Calculated properties

IrRh4, (110) film, about 8 Å thick ({210} on the underlying cubic axes), with Pt for the outermost Rh
functional: PBEsol+DMFT
linear specific heat coefficient γ: 16.890 mJ/(mol K²)

monoclinic O4 Ta1 V1 (C2/m, no. 12)
functional: r2SCAN+U
vibrational entropy at 50 K: 5.4 J/(mol K)
vibrational entropy at 100 K: 22.8 J/(mol K)
vibrational entropy at 200 K: 67.2 J/(mol K)
vibrational entropy at 298 K: 106.8 J/(mol K)
vibrational entropy at 600 K: 195.0 J/(mol K)
vibrational entropy at 1000 K: 267.6 J/(mol K)

MgIn2Se4 (P-42m)
functional: PET-OMAD-S (machine-learned potential)
lowest zone-center optical phonon frequency (negative if imaginary): 55.34 cm-1
average linear thermal expansion coefficient at room temperature: 9.584 ppm/K
heat-capacity-weighted average of the mode Grüneisen parameters at room temperature: 0.642
heat capacity Cp at room temperature: 166.74 J/(mol K)
S_298.15: 276.08 J/(mol K)

quartz-type BAsO4 (P3_121, no. 152)
functional: r2SCAN
CV at 50 K: 9.6 J/(mol K)
CV at 100 K: 30.6 J/(mol K)
CV at 200 K: 64.2 J/(mol K)
CV at 298 K: 88.2 J/(mol K)
CV at 600 K: 126.0 J/(mol K)
CV at 1000 K: 139.8 J/(mol K)

Ti2VAlC (P4/mmm)
functional: r2SCAN
convex hull distance ΔE_hull: 60 meV atom⁻¹
E_coh: 5.64 eV atom⁻¹
DOS at EF: 0.26 per eV per atom
band value of the electronic specific heat coefficient: 3.05 mJ/(mol K²)
crystallographic density Dx: 4.43 g/cm^3

MnRuAl12 (Amm2)
functional: r2SCAN
convex hull distance ΔE_hull: 7 meV atom⁻¹
E_coh: 3.99 eV atom⁻¹
DOS at EF: 0.23 per eV per atom
band value of the electronic specific heat coefficient: 7.7 mJ/(mol K²)
crystallographic density Dx: 3.72 g/cm^3

glassy Sb33Ge31S36
functional: r2SCAN+rVV10
remark: a learned potential made the glass
vibrational entropy at room temperature: 4.50 k_B per atom
zero-point energy: 30.8 meV atom⁻¹

amorphous Si70N30 at 2.607 g/cm³
functional: r2SCAN+rVV10
remark: a learned potential made the glass
vibrational entropy at room temperature: 1.83 k_B per atom
zero-point energy: 83.6 meV atom⁻¹

amorphous Hf59Y31Ta10 oxide
functional: r2SCAN+rVV10
remark: a learned potential made the glass
vibrational entropy at room temperature: 2.49 k_B per atom
zero-point energy: 65.7 meV atom⁻¹

tetragonal La2 Mg1 Rh3 Sb4 (P-4m2, no. 115)
functional: r2SCAN
convex hull distance ΔE_hull: 69 meV atom⁻¹
E_coh: 4.52 eV atom⁻¹
DOS at EF: 0.38 per eV per atom
band value of the electronic specific heat coefficient: 9.0 mJ/(mol K²)
crystallographic density Dx: 8.03 g/cm^3
energy of formation including the spin-orbit interaction: -0.904 eV atom⁻¹

tetragonal Ca1 S2 (I4/mcm, no. 140)
functional: PBEsol
heat capacity Cp at room temperature: 69.09 J/(mol K)
S_298.15: 84.15 J/(mol K)
long-wavelength index of refraction (isotropic average): 2.552

orthorhombic Mn1 Sn8 Y4 (Pmm2, no. 25)
functional: r2SCAN
convex hull distance ΔE_hull: 41 meV atom⁻¹
E_coh: 4.08 eV atom⁻¹
DOS at EF: 0.36 per eV per atom
band value of the electronic specific heat coefficient: 10.9 mJ/(mol K²)
crystallographic density Dx: 6.75 g/cm^3
energy of formation including the spin-orbit interaction: -0.555 eV atom⁻¹

monoclinic Cu2 In3 Sr2 (C2/m, no. 12)
functional: r2SCAN
convex hull distance ΔE_hull: 115 meV atom⁻¹
E_coh: 2.97 eV atom⁻¹
DOS at EF: 0.44 per eV per atom
band value of the electronic specific heat coefficient: 7.21 mJ/(mol K²)
crystallographic density Dx: 6.18 g/cm^3

Hf6Co7Al16 (Fm-3m)
functional: r2SCAN
CV at 50 K: 119 J/(mol K)
CV at 100 K: 325 J/(mol K)
CV at 200 K: 557 J/(mol K)
CV at 298 K: 638 J/(mol K)
CV at 600 K: 702 J/(mol K)
CV at 1000 K: 716 J/(mol K)

BaCoSn3 (I4mm)
functional: r2SCAN
convex hull distance ΔE_hull: 85 meV atom⁻¹
E_coh: 3.64 eV atom⁻¹
DOS at EF: 0.43 per eV per atom
band value of the electronic specific heat coefficient: 5.00 mJ/(mol K²)
crystallographic density Dx: 7.21 g/cm^3
energy of formation including the spin-orbit interaction: -0.334 eV atom⁻¹

tetragonal Ge4 V1 W1 (P4/mmm, no. 123)
functional: PBEsol+DMFT
linear specific heat coefficient γ: 6.126 mJ/(mol K²)